DFT results

Crystal  Space group  Method  Calculated band gap [eV]
C4H4N8  #14  HSE06  4.0
Ba2MnTeSe2  Pnma  r²SCAN+rVV10  1.6
CaNiPt3O8  #166  HSE06  3.6
Sr7H12Cl2  P-6  HSE06  5.0